We ran BEEF-vdW on K3Tl3H4F2 (C2) (remark: doubtful: it includes the strain energy of another functional's geometry) and found that its enthalpy of formation is -0.70 eV per atom.

When FePdPt2 (P4/mmm) is calculated with DFT-r2SCAN, the enthalpy of formation is -0.26 eV per atom.

We ran r2SCAN+U on monoclinic Tm2CuB4O10 (P2_1/c) and found that its enthalpy of formation is -2.97 eV per atom.

We ran DFT-PBEsol on rhombohedral HfZnN$_{2}$ (R-3m, rhombohedral) and found that its enthalpy of formation is -1.04 eV per atom.

When hexagonal AlLiNb$_{4}$C$_{2}$ (P-6m2, hexagonal) is calculated with PET-OMat-S (machine-learned potential), the enthalpy of formation is -0.33 eV per atom.

When orthorhombic Zr$_{7}$Sc (Immm, orthorhombic) is calculated with DFT-r2SCAN, the enthalpy of formation is 0.01 eV per atom.

We ran DFT-r2SCAN on trigonal WSn$_{2}$S$_{5}$Se (P3m1, trigonal) (remark: doubtful: it includes the strain energy of another functional's geometry) and found that its enthalpy of formation is -0.43 eV per atom.

We ran DFT-r2SCAN on orthorhombic ordered Cs$_{0.5}$Rb$_{0.25}$K$_{0.25}$H (Cmmm, orthorhombic) and found that its enthalpy of formation is -0.24 eV per atom.